Task: estimate the r²SCAN result for Ce<sub>2</sub>Fe<sub>3</sub>CoP<sub>4</sub> [C222, no. 21] (remark: doubtful: the cell and its end members may not have kept one structure).
Answer: energy of mixing from CeFe2P2 and CeCo2P2 in the I4/mmm structure 8.872 meV/atom